| Crystal | Space group | System | Method | Remark | Emission width at 300 K (electron capture at charge -2) [eV] |
|---|---|---|---|---|---|
| SrAl2S4 | Fddd | Al vacancy, site 32h at 0.08 0.3 0.25 | r²SCAN with HSE06 band edges | further charges may be stable | 0.51 |